formula; symmetry; theory; result
zinc-blende ZnSe; F-43m; PBE; "volume of the unit cell 189.5 Å³; number of atoms in the cell 8"
FeRh2S4; Fd-3m; r2SCAN; cell volume V (Z = 8) 884.9 Å³
Lu(OH)3; Cc; r2SCAN; "cell volume 265.2 Å³; number of formula units Z 4"
SiGe9; R3m; SevenNet-0 (machine-learned potential); "unit cell volume (hexagonal axes) 698.6 Å³; number of formula units Z 3; volume per atom 23.29 Å³"
Ge3Sn; P21/m; LDA; "volume of the conventional unit cell 195.9 Å³; number of formula units Z 2; volume per atom 24.48 Å³"
CdGeTe3; R3m; r²SCAN+D4; "unit-cell volume (hexagonal axes) 414.9 Å³; number of atoms in the cell 15; volume per atom 27.66 Å³"
CaIn2Se4; P-42m; r2SCAN; "volume of the conventional unit cell 226.8 Å³; number of formula units Z 1"
Lu3AlN; Pm-3m; r2SCAN; "unit cell volume (5 atoms) 97.85 Å³; volume per atom 19.57 Å³"